First-principles data

Within r2SCAN meta-GGA, B₁₆CdNb₁₅ (Cmm2, no. 35) is found to have a total spin moment of 0.00 μB/formula unit.
Y3AlN2 (P63/mmc) was studied in r2SCAN meta-GGA, where its magnetic moment equals 0.00 μB/formula unit.